wurtzite GaN, (S_N–Fᵢ) defect complex by HSE06 (remark: F_i can rearrange into a lower defect) => binding energy (> 0 is attractive) for S_N⁺¹ + Fᵢ⁻¹ -> (S_N-Fᵢ)⁰ 0.61 eV
Ta₃ZnC₂ (No. 194) by r²SCAN => bare plasma frequency ω_pl 3.18 eV, root mean square (RMS) electron velocity on the Fermi surface 3.62 ×10⁵ m/s, product of resistivity and mean free path 19.0 ×10⁻¹⁶ Ω m², ħω_p,min 2.74 eV, maximum plasma energy ħω_p 3.38 eV, ρλ along the most favorable axis 16.7 ×10⁻¹⁶ Ω m²
Ba₂HfO₄ (No. 139), Hf_Ba defect, growth conditions most conducive to defect formation by r2SCAN with HSE06 band edges => formation energy ΔE_f with the Fermi level at the center of the bandgap 0.47 eV
non-crystalline FeTiB (atomic ratio Fe:Ti:B = 60:13:27) by r²SCAN (remark: a learned potential made the glass) => mass density (ρ) 6.664 g/cm³, mean number of nearest neighbours 12.0, mean nearest-neighbour bond distance 2.478 angstrom, per-atom formation energy -0.0965 eV per atom